Formula, Space group, Functional, E_form [eV/atom]
BaLi3F5, R3m, r²SCAN, -3.46
WSF4, I4mm, r2SCAN+D4, -2.32